Ti2O3F (#31) by r²SCAN+U → field gradient Vzz (F) -6.65 ×10²¹ V/m², field gradient's asymmetry (F) 0.88
SnCa2SrH2 (#63) by r2SCAN meta-GGA → field gradient Vzz (Sr) 4.77 ×10²¹ V/m², field gradient's asymmetry (Sr) 0.29, quadrupole coupling size (Sr) 35.2 MHz, highest NQR line (Sr) 5.82 MHz, field gradient Vzz (Ca) 2.98 ×10²¹ V/m², field gradient's asymmetry (Ca) 0.22
C10H8Cl3N3OS (P-1) by r²SCAN+rVV10 → field gradient Vzz (O) -18.9 ×10²¹ V/m², field gradient's asymmetry (O) 0.86, quadrupole coupling size (O) 11.7 MHz, highest NQR line (O) 3.17 MHz, field gradient Vzz (S) 20.6 ×10²¹ V/m², field gradient's asymmetry (S) 0.26
PdCa2K3O6 (#12) by r2SCAN meta-GGA → field gradient Vzz (Ca) 3.44 ×10²¹ V/m², field gradient's asymmetry (Ca) 0.02, quadrupole coupling size (Ca) 3.40 MHz, highest NQR line (Ca) 0.728 MHz
BiCaSrSbO6 (#16) by r2SCAN meta-GGA → field gradient Vzz (Bi) 3.77 ×10²¹ V/m², field gradient's asymmetry (Bi) 0.73, quadrupole coupling size (Bi) 38.4 MHz, highest NQR line (Bi) 6.12 MHz, field gradient Vzz (Sb) 0.93 ×10²¹ V/m², field gradient's asymmetry (Sb) 0.63
PtRhFe2 (#123) by r2SCAN meta-GGA → field gradient Vzz (Fe) -0.83 ×10²¹ V/m², field gradient's asymmetry (Fe) 0.69, field gradient Vzz (Rh) 2.11 ×10²¹ V/m², field gradient's asymmetry (Rh) 0.00
TlIO3 (R3m) by r2SCAN meta-GGA → field gradient Vzz (O) 13.8 ×10²¹ V/m², field gradient's asymmetry (O) 0.04, quadrupole coupling size (O) 8.52 MHz, highest NQR line (O) 2.56 MHz
CaNi (R-3m) by r²SCAN+rVV10 → field gradient Vzz (Ca) -1.03 ×10²¹ V/m², field gradient's asymmetry (Ca) 0.00, quadrupole coupling size (Ca) 1.02 MHz, highest NQR line (Ca) 0.218 MHz, field gradient Vzz (Ni) -4.21 ×10²¹ V/m², field gradient's asymmetry (Ni) 0.00
Sn3Ni3Mg2 (#193) by r2SCAN meta-GGA → field gradient Vzz (Mg) -0.24 ×10²¹ V/m², field gradient's asymmetry (Mg) 0.00, quadrupole coupling size (Mg) 1.16 MHz, highest NQR line (Mg) 0.349 MHz, field gradient Vzz (Ni) -1.73 ×10²¹ V/m², field gradient's asymmetry (Ni) 0.81
ScCoF5 (#15) by r²SCAN+U → field gradient Vzz (Co) 7.28 ×10²¹ V/m², field gradient's asymmetry (Co) 0.83, quadrupole coupling size (Co) 73.9 MHz, highest NQR line (Co) 14.7 MHz, field gradient Vzz (Sc) 4.12 ×10²¹ V/m², field gradient's asymmetry (Sc) 0.32
Zn3La2Ca2 (#166) by r2SCAN meta-GGA → field gradient Vzz (Ca) -2.01 ×10²¹ V/m², field gradient's asymmetry (Ca) 0.00, quadrupole coupling size (Ca) 1.98 MHz, highest NQR line (Ca) 0.424 MHz, field gradient Vzz (La) 5.61 ×10²¹ V/m², field gradient's asymmetry (La) 0.00
Pd3HfMg (#8) by r2SCAN meta-GGA → field gradient Vzz (Mg) 0.32 ×10²¹ V/m², field gradient's asymmetry (Mg) 0.51, quadrupole coupling size (Mg) 1.52 MHz, highest NQR line (Mg) 0.436 MHz, field gradient Vzz (Hf) 6.87 ×10²¹ V/m², field gradient's asymmetry (Hf) 0.29
BiRbCl14 (#1) by r²SCAN+rVV10 → field gradient Vzz (Rb) 1.42 ×10²¹ V/m², field gradient's asymmetry (Rb) 0.91, quadrupole coupling size (Rb) 4.57 MHz, highest NQR line (Rb) 2.58 MHz, field gradient Vzz (Bi) -17.1 ×10²¹ V/m², field gradient's asymmetry (Bi) 0.48
SnCu2Pd5 (#139) by r2SCAN meta-GGA → field gradient Vzz (Cu) 1.68 ×10²¹ V/m², field gradient's asymmetry (Cu) 0.55, quadrupole coupling size (Cu) 8.95 MHz, highest NQR line (Cu) 4.69 MHz, field gradient Vzz (Sn) -1.16 ×10²¹ V/m², field gradient's asymmetry (Sn) 0.00
SrB6 (#221) by r2SCAN meta-GGA → field gradient Vzz (Sr) 0.00 ×10²¹ V/m², field gradient Vzz (B) -1.09 ×10²¹ V/m², field gradient's asymmetry (B) 0.00, quadrupole coupling size (B) 1.07 MHz, highest NQR line (B) 0.534 MHz
ZrY3 (#187) by r2SCAN meta-GGA → field gradient Vzz (Zr) 9.85 ×10²¹ V/m², field gradient's asymmetry (Zr) 0.00, quadrupole coupling size (Zr) 41.9 MHz, highest NQR line (Zr) 12.6 MHz
InTiHfN (#164) by r2SCAN meta-GGA → field gradient Vzz (Hf) 9.50 ×10²¹ V/m², field gradient's asymmetry (Hf) 0.00, quadrupole coupling size (Hf) 774 MHz, highest NQR line (Hf) 166 MHz, field gradient Vzz (Ti) 1.77 ×10²¹ V/m², field gradient's asymmetry (Ti) 0.00
UCa2Na3O6 (#12) by r²SCAN+U → field gradient Vzz (Ca) 2.38 ×10²¹ V/m², field gradient's asymmetry (Ca) 0.10, quadrupole coupling size (Ca) 2.35 MHz, highest NQR line (Ca) 0.503 MHz
Cr6CN2 (#162) by r2SCAN meta-GGA → field gradient Vzz (Cr) -3.87 ×10²¹ V/m², field gradient's asymmetry (Cr) 0.02, quadrupole coupling size (Cr) 14.0 MHz, highest NQR line (Cr) 7.01 MHz, field gradient Vzz (C) 0.21 ×10²¹ V/m², field gradient's asymmetry (C) 0.66
PdNi2Y5 (#140) by r2SCAN meta-GGA → field gradient Vzz (Ni) -4.17 ×10²¹ V/m², field gradient's asymmetry (Ni) 0.10, quadrupole coupling size (Ni) 16.3 MHz, highest NQR line (Ni) 8.18 MHz, field gradient Vzz (Pd) -3.22 ×10²¹ V/m², field gradient's asymmetry (Pd) 0.00
SbAt3Br2Cl6 (#2) by r²SCAN+rVV10 → field gradient Vzz (Sb) 9.87 ×10²¹ V/m², field gradient's asymmetry (Sb) 0.60, quadrupole coupling size (Sb) 130 MHz, highest NQR line (Sb) 36.7 MHz, field gradient Vzz (Br) 75.1 ×10²¹ V/m², field gradient's asymmetry (Br) 0.05
SnCuNaO3 (#62) by r2SCAN meta-GGA → field gradient Vzz (Na) 1.76 ×10²¹ V/m², field gradient's asymmetry (Na) 0.95, quadrupole coupling size (Na) 4.43 MHz, highest NQR line (Na) 2.52 MHz, field gradient Vzz (Cu) -8.81 ×10²¹ V/m², field gradient's asymmetry (Cu) 0.09
MoSe4At (#2) by r²SCAN+rVV10 → field gradient Vzz (Mo) -2.51 ×10²¹ V/m², field gradient's asymmetry (Mo) 0.94, quadrupole coupling size (Mo) 1.34 MHz, highest NQR line (Mo) 0.357 MHz, field gradient Vzz (At) 101 ×10²¹ V/m², field gradient's asymmetry (At) 0.47
CuF2·2H2O (#12) by r²SCAN+U+rVV10 → field gradient Vzz (F) 7.78 ×10²¹ V/m², field gradient's asymmetry (F) 0.10
C10H14F6N2O4V2 (#2) by r²SCAN+rVV10 → field gradient Vzz (N) 1.99 ×10²¹ V/m², field gradient's asymmetry (N) 0.77, quadrupole coupling size (N) 0.984 MHz, highest NQR line (N) 0.929 MHz, field gradient Vzz (V) 3.92 ×10²¹ V/m², field gradient's asymmetry (V) 0.37
Rh6YCaB4 (#47) by r2SCAN meta-GGA → field gradient Vzz (Ca) 5.11 ×10²¹ V/m², field gradient's asymmetry (Ca) 0.08, quadrupole coupling size (Ca) 5.05 MHz, highest NQR line (Ca) 1.08 MHz, field gradient Vzz (Y) 11.8 ×10²¹ V/m², field gradient's asymmetry (Y) 0.08
Hg2LiRb3F9 (#164) by r2SCAN meta-GGA → field gradient Vzz (Li) -0.01 ×10²¹ V/m²
MgSrGe (#189) by r2SCAN meta-GGA → field gradient Vzz (Sr) 5.43 ×10²¹ V/m², field gradient's asymmetry (Sr) 0.17, quadrupole coupling size (Sr) 40.1 MHz, highest NQR line (Sr) 6.66 MHz, field gradient Vzz (Mg) -0.78 ×10²¹ V/m², field gradient's asymmetry (Mg) 0.93
ZrTcSb (I4/mmm) by r2SCAN meta-GGA → field gradient Vzz (Zr) -4.49 ×10²¹ V/m², field gradient's asymmetry (Zr) 0.00, quadrupole coupling size (Zr) 19.1 MHz, highest NQR line (Zr) 5.74 MHz, field gradient Vzz (Tc) -5.94 ×10²¹ V/m², field gradient's asymmetry (Tc) 0.37
TiMg30CaO32 (#123) by r²SCAN+U → field gradient Vzz (Ca) -1.47 ×10²¹ V/m², field gradient's asymmetry (Ca) 0.11, quadrupole coupling size (Ca) 1.45 MHz, highest NQR line (Ca) 0.309 MHz, field gradient Vzz (Ti) 5.23 ×10²¹ V/m², field gradient's asymmetry (Ti) 0.54
AlZn3Sc2 (#194) by r2SCAN meta-GGA → field gradient Vzz (Sc) 0.49 ×10²¹ V/m², field gradient's asymmetry (Sc) 0.00, quadrupole coupling size (Sc) 2.62 MHz, highest NQR line (Sc) 0.561 MHz, field gradient Vzz (Zn) 2.82 ×10²¹ V/m², field gradient's asymmetry (Zn) 0.04
Rh14FeMo (#123) by r2SCAN meta-GGA → field gradient Vzz (Mo) -1.30 ×10²¹ V/m², field gradient's asymmetry (Mo) 0.00, quadrupole coupling size (Mo) 0.693 MHz, highest NQR line (Mo) 0.208 MHz, field gradient Vzz (Fe) -0.66 ×10²¹ V/m², field gradient's asymmetry (Fe) 0.00